First-principles data

crystal, space group, theory, volume of the unit cell [Å³], number of formula units Z, volume per atom [Å³]
Cd3MgS4, P-43m, r²SCAN+D3(BJ)-ATM, 195.0, 1, 24.38